We ran PBEsol on Hg3Bi2 (Pn-3m) and found that its conventional cell volume (10 atoms) is 334.4 Å³.